Computed values

monoclinic ordered In0.5Al0.25Ga0.25Se in Cm / PET-MAD-S 1.6 (machine-learned potential) / unit-cell volume: 440.3 Å³ / number of atoms in the cell: 16
SnSi5Ge6 in C2 / GFN1-xTB (tight binding) / conventional cell volume (Z = 2): 569.8 Å³ / volume per atom: 23.74 Å³
cubic VRu2Ga in Fm-3m / PET-OMat-S (machine-learned potential) / conventional cell volume: 218.2 Å³ / number of formula units Z: 4
monoclinic MnFe2B3 in P2_1/c / r2SCAN / cell volume: 197.8 Å³ / number of atoms in the cell: 24
tetragonal BaIr2Sn2 in P4/nmm / r²SCAN+D3(BJ)-ATM / unit cell volume (Z = 2): 230.3 Å³ / volume per atom: 23.03 Å³
rhombohedral Rb4CsH5 in R-3m / PBEsol / unit cell volume (hexagonal axes): 806.6 Å³ / number of formula units Z: 3
wurtzite InSb in P6_3mc / LDA / conventional cell volume: 134.8 Å³ / number of atoms in the cell: 4
orthorhombic In6P2As3Sb in Pmm2 / PET-OMAD-S (machine-learned potential) / unit cell volume: 338.3 Å³ / number of atoms in the cell: 12 / volume per atom: 28.19 Å³
tetragonal Bi in P4/nmm / SCAN (remark: doubtful) / volume of the conventional unit cell: 68.04 Å³ / number of atoms in the cell: 2 / volume per atom: 34.02 Å³
monoclinic ScIn3S6 in Pm / r²SCAN+rVV10 / volume of the unit cell: 237.9 Å³ / number of formula units Z: 1 / volume per atom: 23.79 Å³
hexagonal GeZnSeTe in P-6m2 / rev-vdW-DF2 / unit cell volume: 243.2 Å³ / number of atoms in the cell: 8
orthorhombic GaAlBAs3 in Imm2 / HSE06 / unit cell volume (12 atoms): 235.2 Å³
trigonal ordered Rb0.5K1.5TeO3 in P-3 / r2SCAN / unit cell volume (12 atoms): 253.6 Å³
GdSH in P4/nmm / MACE-MPA-0 (machine-learned potential) / unit cell volume (6 atoms): 97.04 Å³
tetragonal KNaCdSnS4 in I-4 / LDA (remark: doubtful: it relaxed to a cell whose proportions differ from the given one's by over 8%) / volume of the unit cell: 396.0 Å³ / number of formula units Z: 2
cubic Mo3Sb in Pm-3n / r2SCAN / unit cell volume: 132.2 Å³ / number of formula units Z: 2 / volume per atom: 16.53 Å³